Q: What does r2SCAN+D4 give for orthorhombic Ge2Li2S5 (Pmm2, no. 25)?
A: The volume per atom is 20.9 Å³/atom.

Q: What does PBEsol give for cubic AlCl6Fr2K (Fm-3m, no. 225)?
A: The volume per atom is 29.8 Å³/atom.